First-principles data

Compound  Symmetry  Method  Result
Er2O2Se  P-3m1  r2SCAN  Fröhlich polaron constant α of conduction electrons 1.59; polaron binding energy E_pol (electron) 83 meV; polaronic electron mass 0.83 m₀; valence-band Fröhlich constant 1.92; hole-polaron binding energy E_b 101 meV; m_pol (holes) 1.2 m₀
rock-salt CsF  Fm-3m  r2SCAN  Fröhlich polaron constant α of conduction electrons 4.45; polaron binding energy E_pol (electron) 140 meV; polaronic electron mass 1.3 m₀; valence-band Fröhlich constant 11.6; ⟨ħω_LO⟩ 29 meV
Nd2O2Se  P-3m1  r2SCAN  Fröhlich polaron constant α of conduction electrons 1.59; polaron binding energy E_pol (electron) 80 meV; polaronic electron mass 0.83 m₀; valence-band Fröhlich constant 2.01; hole-polaron binding energy E_b 102 meV; m_pol (holes) 1.4 m₀
AgSbS3  R-3  r2SCAN+rVV10 and r2SCAN  Fröhlich polaron constant α of conduction electrons 0.264; polaron binding energy E_pol (electron) 6.7 meV; polaronic electron mass 0.11 m₀; valence-band Fröhlich constant 0.810; hole-polaron binding energy E_b 20 meV; ⟨ħω_LO⟩ 26 meV
BiGaAl2S6  C2/c  r2SCAN+rVV10 and r2SCAN  Fröhlich polaron constant α of conduction electrons 2.50; polaron binding energy E_pol (electron) 64 meV; polaronic electron mass 1.3 m₀; valence-band Fröhlich constant 3.86; hole-polaron binding energy E_b 109 meV; ⟨ħω_LO⟩ 26 meV
NaZnMoO4(OH)  Pnma  r2SCAN  Fröhlich polaron constant α of conduction electrons 6.26; ⟨ħω_LO⟩ 41 meV
K2ZnSi2O6  C2221  r2SCAN  Fröhlich polaron constant α of conduction electrons 3.40; polaron binding energy E_pol (electron) 155 meV; polaronic electron mass 0.97 m₀; ⟨ħω_LO⟩ 44 meV
MgGa2GeO6  C2/c  r2SCAN  Fröhlich polaron constant α of conduction electrons 1.93; polaron binding energy E_pol (electron) 122 meV; polaronic electron mass 0.51 m₀; ⟨ħω_LO⟩ 61 meV
InAlS3  Cmc21  r2SCAN+rVV10 and r2SCAN  Fröhlich polaron constant α of conduction electrons 1.04; polaron binding energy E_pol (electron) 45 meV; polaronic electron mass 0.65 m₀; valence-band Fröhlich constant 1.66; hole-polaron binding energy E_b 74 meV; ⟨ħω_LO⟩ 43 meV
Zn3P2S8  P-4n2  r2SCAN  Fröhlich polaron constant α of conduction electrons 1.83; polaron binding energy E_pol (electron) 59 meV; polaronic electron mass 1.8 m₀; valence-band Fröhlich constant 1.69; hole-polaron binding energy E_b 54 meV; m_pol (holes) 1.5 m₀
BaSrMgTeO6  F-43m  r2SCAN  Fröhlich polaron constant α of conduction electrons 2.21; polaron binding energy E_pol (electron) 126 meV; polaronic electron mass 0.59 m₀; valence-band Fröhlich constant 4.79; hole-polaron binding energy E_b 285 meV; m_pol (holes) 7.6 m₀
BaTiN2  P4/nmm  r2SCAN  Fröhlich polaron constant α of conduction electrons 1.11; polaron binding energy E_pol (electron) 62 meV; polaronic electron mass 0.46 m₀; valence-band Fröhlich constant 2.14; hole-polaron binding energy E_b 122 meV; m_pol (holes) 2.3 m₀
KH4F5  I41/a  r2SCAN  Fröhlich polaron constant α of conduction electrons 5.36; polaron binding energy E_pol (electron) 265 meV; polaronic electron mass 3.0 m₀; valence-band Fröhlich constant 26.2; ⟨ħω_LO⟩ 46 meV
LiHoO2  P21/c  r2SCAN  Fröhlich polaron constant α of conduction electrons 1.96; polaron binding energy E_pol (electron) 143 meV; polaronic electron mass 0.68 m₀; ⟨ħω_LO⟩ 71 meV
teepleite (Na2[B(OH)4]Cl)  -  r2SCAN  Fröhlich polaron constant α of conduction electrons 2.68; polaron binding energy E_pol (electron) 148 meV; polaronic electron mass 0.85 m₀; valence-band Fröhlich constant 9.07; ⟨ħω_LO⟩ 53 meV
YAsTe  Pnma  r2SCAN+rVV10 and r2SCAN  Fröhlich polaron constant α of conduction electrons 0.158; polaron binding energy E_pol (electron) 3.4 meV; polaronic electron mass 0.18 m₀; ⟨ħω_LO⟩ 22 meV
Ba3ZnPtO6  R-3c  r2SCAN  Fröhlich polaron constant α of conduction electrons 7.19; valence-band Fröhlich constant 4.52; hole-polaron binding energy E_b 213 meV; ⟨ħω_LO⟩ 44 meV
Ba5(BO3)3Cl  C2221  r2SCAN  Fröhlich polaron constant α of conduction electrons 3.55; polaron binding energy E_pol (electron) 158 meV; polaronic electron mass 1.5 m₀; valence-band Fröhlich constant 7.68; ⟨ħω_LO⟩ 42 meV
CaSn(PO4)2  C2/c  r2SCAN  Fröhlich polaron constant α of conduction electrons 3.17; polaron binding energy E_pol (electron) 193 meV; polaronic electron mass 1.4 m₀; valence-band Fröhlich constant 5.87; ⟨ħω_LO⟩ 58 meV
BaTi2F10  C2/c  r2SCAN  Fröhlich polaron constant α of conduction electrons 13.8; ⟨ħω_LO⟩ 49 meV
SrYAgS3  P21/m  r2SCAN  Fröhlich polaron constant α of conduction electrons 1.62; polaron binding energy E_pol (electron) 56 meV; polaronic electron mass 0.70 m₀; valence-band Fröhlich constant 2.83; hole-polaron binding energy E_b 98 meV
RbNdP4O12  C2/c  r2SCAN  Fröhlich polaron constant α of conduction electrons 3.40; polaron binding energy E_pol (electron) 165 meV; polaronic electron mass 1.1 m₀; ⟨ħω_LO⟩ 46 meV
Y4GeO8  Pnma  r2SCAN  Fröhlich polaron constant α of conduction electrons 2.13; polaron binding energy E_pol (electron) 138 meV; polaronic electron mass 0.81 m₀; valence-band Fröhlich constant 5.81; ⟨ħω_LO⟩ 63 meV
Na3IrH6  Pnma  r2SCAN  Fröhlich polaron constant α of conduction electrons 3.14; polaron binding energy E_pol (electron) 131 meV; polaronic electron mass 1.3 m₀; ⟨ħω_LO⟩ 40 meV